DFT results

## TlO [I4/mmm]
PBEsol results
volume of the unit cell (8 atoms): 161.3 Å³
volume per atom: 20.16 Å³

## MoInO4 [No. 65]
PET-OMat-S (machine-learned potential) results
cell volume V (Z = 2): 149.7 Å³

## aluminium (Al)
LDA results
volume of the conventional unit cell (4 atoms): 62.50 Å³

## Pt4Cu3Ge [No. 229]
r2SCAN results
unit cell volume: 219.7 Å³
number of atoms in the cell: 16

## PbCd4S5 [No. 12]
r2SCAN results
unit cell volume: 428.7 Å³
number of atoms in the cell: 20

## Mg2MnWO6 [No. 14]
r²SCAN+U results
unit-cell volume: 214.0 Å³
number of formula units Z: 2
volume per atom: 10.70 Å³

## MgTi3V5O16 [P1]
r²SCAN+U results
cell volume V (25 atoms): 273.8 Å³

## TmTa3C4 [No. 65]
r2SCAN results
conventional cell volume (16 atoms): 189.0 Å³

## Pb2MgGeS4 [No. 25]
PET-OMat-S (machine-learned potential) results
cell volume: 185.7 Å³
number of atoms in the cell: 8

## ZrNiSi4 [R-3m]
PBEsol results
unit-cell volume (hexagonal axes, Z = 3): 277.7 Å³

## KSnSb [No. 186]
rev-vdW-DF2 results
cell volume V (Z = 2): 219.0 Å³
volume per atom: 36.50 Å³

## Nb3C2 [No. 63]
SevenNet-l3i5 (machine-learned potential) results
volume of the conventional unit cell: 256.7 Å³
number of formula units Z: 4